Computed values

Q: What does r2SCAN give for Cu3PdNi (P-1)?
A: The plasma frequency is 4.13 eV, the rms Fermi velocity is 4.09 ×10⁵ m/s, the resistivity times mean free path is 13.4 ×10⁻¹⁶ Ω m², the lowest plasma frequency is 3.33 eV, the highest plasma frequency is 4.83 eV and the resistivity times mean free path along best axis is 10.5 ×10⁻¹⁶ Ω m².

Task: estimate the PET-OMat-S (machine-learned potential) result for WTiC2 (P-6).
Answer: lowest optical phonon at the zone centre (negative if imaginary) 131.4 cm⁻¹

Q: What does r2SCAN give for AgAsS2 (R-3)?
A: The energy above hull is 0.0 meV/atom, the cohesive energy is 3.09 eV/atom and the density is 4.64 g/cm³.
In experiments on it, the density is 4.77 g/cm³ (trechmannite, synthetic, X-ray density).

Task: estimate the r²SCAN + SOC result for holes in NiP2Se6 (C2) (remark: The undoped crystal's own electrons and holes change the coefficient by 10 μV/K or more up to 10¹⁸ per cm³ at 300 K, up to 10²⁰ at 600 K and up to 10²¹ at 900 K, and the second set's often at heavier doping and lower temperature too. Those values, of which some even have their sign reversed, hang on the gap, and on giving electrons and holes the same relaxation time. r2SCAN usually makes a gap too narrow. HSE06 gives these bands a gap of 0.56 eV).
Answer: Seebeck coefficient at 600 K (doping 1e+18 per cm³) 7 μV/K, Seebeck coefficient at 600 K (doping 1e+19 per cm³) 55 μV/K, Seebeck coefficient at 600 K (doping 1e+20 per cm³) 214 μV/K and Seebeck coefficient at 600 K (doping 1e+21 per cm³) 130 μV/K

Q: What does HSE06 give for B2 CsI (remark: of the electrons alone, at long wavelengths)?
A: The refractive index is 1.74 and the birefringence is 0.000.
Measurements on it find a refractive index of 1.8 (298 K, Tl-activated).

Task: estimate the r²SCAN+rVV10 result for NaSrAs (Pnma).
Answer: electron effective mass 0.19 electron masses

Task: estimate the vdW-DF-cx result for Pd2HfO6 (P-31m).
Answer: hole mass (harmonic mean over directions) 1.409 m_e

Task: estimate the HSE06 + SOC result for holes in C (R-3m).
Answer: highest power factor over relaxation time (300 K) 8.6 ×10¹⁰ W/(m K² s), highest power factor over relaxation time (600 K) 13 ×10¹⁰ W/(m K² s) and highest power factor over relaxation time (900 K) 25 ×10¹⁰ W/(m K² s)

Task: estimate the r2SCAN result for TaSrF7 (P21/m).
Answer: electronic permittivity by r2SCAN 2.39

Task: estimate the PBEsol result for Ni2Fe2Co3Mn (P-4m2) (remark: not the ground state).
Answer: formation energy 0.0 eV per atom

Task: estimate the r²SCAN+rVV10 result for I-42d CdSnP2(100) on P-4m2 InGaP2(001) [zincblende (100)], fit 4 (remark: not checked against measurements).
Answer: valence offset (film less substrate) 0.02 eV and conduction offset (film less substrate) -0.53 eV

Q: What does r2SCAN give for GdYSe2F2 (P4mm)?
A: The hole mass (in the ab plane) is 0.42 m_e and the hole mass (along c) is 7.5 m_e.

Task: estimate the HSE06 result for Ag6AuF12 (P-1).
Answer: sizes of the largest moments within atomic spheres (Ag) 0.54 μB and sizes of the largest moments within atomic spheres (F) 0.11 μB

Task: estimate the PET-OMat-S (machine-learned potential) result for Co4As3PSeS3 (R3).
Answer: bulk modulus 132 GPa

Q: What does r2SCAN give for Ba6AgIn3 (P21/m)?
A: The electrons per atom (filled shells, In 5p) is 3.0 and the band centre from the Fermi level (filled shells, In 5p) is -1.08 eV.

Q: What does r2SCAN give for Be3Al2Si6O18 (P6/mcc)?
A: The bulk modulus is 186 GPa.
Experimentally, Be3Al2Si6O18 (P6/mcc) has a bulk modulus of 181.09 GPa (beryl, single crystal, 298 K, adiabatic, sample of density 2.698 g/cm3, Hill average from single-crystal elastic constants, ultrasonic pulse).